W2NbS4Se2 (Cm) was studied in PBE+D3(BJ), where its unit cell volume equals 333.6 Å³ and its number of atoms in the cell equals 18.